DFT results

r²SCAN gives rhombohedral BiCu3S3 (R-3, No. 148) a volume of the unit cell (hexagonal axes) of 779.5 Å³ and a number of atoms in the cell of 42.